[HSE06+D3] P2Se3S (Cm): calculated bandgap = 1.06 eV
[DFT-r2SCAN] Ba2ZnF6 (#139), (110) plane strained biaxially by -3%, remaining dimensions unchanged: calculated bandgap = 5.85 eV
[r2SCAN+rVV10] BaAgScTe2Se (#63): calculated bandgap = 0.78 eV
[DFT-HSE06] C2H10Li2N2O8S2 (C2/c): calculated bandgap = 7.81 eV